Simulation summary

Task: estimate the LDA result for TaNbC [P3m1].
Answer: volume of the unit cell 40.59 Å³ and number of formula units Z 1

Q: What does PBEsol give for Co6Ru [C2/m]?
A: The unit cell volume is 151.4 Å³ and the number of atoms in the cell is 14.

Q: What does r2SCAN give for InSc2N3 [P4/nmm]?
A: The unit cell volume is 142.6 Å³ and the number of formula units Z is 2.

Task: estimate the r2SCAN result for L21 MnCo2Si.
Answer: unit cell volume 174.1 Å³, number of atoms in the cell 16 and volume per atom 10.88 Å³

Q: What does PBEsol give for KBr2Cl [R-3m]?
A: The unit cell volume (hexagonal axes) is 538.7 Å³ and the number of formula units Z is 3.

Q: What does r2SCAN+rVV10 give for RuNdBa2O6 [C2/m]?
A: The unit-cell volume (20 atoms) is 304.8 Å³ and the volume per atom is 15.24 Å³.

Task: estimate the r2SCAN result for PtFe7 [Im-3m].
Answer: unit cell volume 197.3 Å³ and number of atoms in the cell 16

Task: estimate the PET-OMAD-S+D3(BJ) (machine-learned potential) result for Mo2Se3Te [P-6m2].
Answer: unit cell volume 235.8 Å³, number of formula units Z 2 and volume per atom 19.65 Å³

Task: estimate the HSE06 result for double perovskite TbNaCs2Cl6.
Answer: cell volume (Z = 4) 1284 Å³

Task: estimate the r2SCAN+SOC result for Mo2Ta3Nb4 [P-3m1].
Answer: unit cell volume (9 atoms) 156.4 Å³ and volume per atom 17.37 Å³

Q: What does r2SCAN give for C40 TaSi2?
A: The volume of the unit cell is 129.7 Å³, the number of atoms in the cell is 9 and the volume per atom is 14.41 Å³.

Q: What does PBEsol give for Sc2Ca2O5 [C2/m]?
A: The conventional cell volume is 228.3 Å³, the number of atoms in the cell is 18 and the volume per atom is 12.68 Å³.

Q: What does r2SCAN give for SnTi3C2 MAX phase?
A: The cell volume V (Z = 2) is 159.2 Å³.

Q: What does r2SCAN give for PdV5 [C2/m]?
A: The volume of the conventional unit cell is 161.3 Å³ and the number of atoms in the cell is 12.

Task: estimate the r2SCAN+rVV10 result for NiRh2LaB [P4/mmm].
Answer: cell volume 73.35 Å³ and number of atoms in the cell 5

Task: estimate the PET-OMat-S+D3(BJ) (machine-learned potential) result for Ga5AlN2P4 [P3m1].
Answer: unit cell volume 206.3 Å³ and number of formula units Z 1

Task: estimate the PBEsol result for pyrite-type SnO2 [Pa-3].
Answer: unit cell volume (Z = 4) 134.0 Å³ and volume per atom 11.17 Å³

Q: What does rev-vdW-DF2 give for Hf3SnSe7Te [P3m1]?
A: The unit-cell volume (Z = 1) is 312.2 Å³ and the volume per atom is 26.02 Å³.

Task: estimate the HSE06 result for Cs2MoOBr5 [I4mm].
Answer: unit cell volume (Z = 2) 651.1 Å³

Q: What does r2SCAN give for Co3Ge [Fm-3m]?
A: The unit cell volume is 180.6 Å³ and the number of atoms in the cell is 16.

Q: What does r2SCAN give for CuMn [P4/mmm] (remark: doubtful: it relaxed to a cell whose proportions differ from the given one's by over 8%)?
A: The cell volume V is 25.88 Å³ and the number of formula units Z is 1.

Q: What does MACE-MPA-0 (machine-learned potential) give for Cu2Ta [I4/mmm]?
A: The conventional cell volume is 84.33 Å³ and the number of formula units Z is 2.

Task: estimate the WC result for SnSrAu2O4 [P-3m1].
Answer: unit cell volume (Z = 1) 138.3 Å³

Q: What does PET-OMAD-S (machine-learned potential) give for MgMoNbC [P-3m1]?
A: The cell volume V (8 atoms) is 118.5 Å³ and the volume per atom is 14.82 Å³.

Task: estimate the SevenNet-l3i5 (machine-learned potential) result for Cd4Sb2O [I4/mmm] (remark: doubtful: it relaxed to a cell whose proportions differ from the given one's by over 8%).
Answer: cell volume (14 atoms) 321.3 Å³

Q: What does PBEsol give for AlGaY2O6 [P-6m2]?
A: The volume of the conventional unit cell is 119.8 Å³ and the number of formula units Z is 1.

Task: estimate the r2SCAN+SOC result for Ti6GaSn2 [P-62m].
Answer: unit cell volume (9 atoms) 163.2 Å³ and volume per atom 18.14 Å³

Q: What does PBE+D3(BJ) give for gamma-InSe [R3m]?
A: The unit-cell volume (hexagonal axes, Z = 6) is 351.9 Å³ and the volume per atom is 29.33 Å³.

Q: What does optB88-vdW give for FeLa3Sb [P4mm]?
A: The unit cell volume (5 atoms) is 144.1 Å³.

Q: What does r2SCAN give for RhCo2YSi2 [Imma]?
A: The unit cell volume is 338.2 Å³ and the number of formula units Z is 4.

Task: estimate the r2SCAN+rVV10 result for RbAg3Te2 [C2/m].
Answer: unit cell volume 673.4 Å³ and number of formula units Z 4

Q: What does PBEsol give for orthorhombic perovskite ScTbO3?
A: The conventional cell volume is 242.6 Å³, the number of formula units Z is 4 and the volume per atom is 12.13 Å³.